DFT results

* monoclinic CsI2 (space group C2/m, monoclinic): HSEsol lowest zone-center optical phonon frequency (negative if imaginary) 12.41 1/cm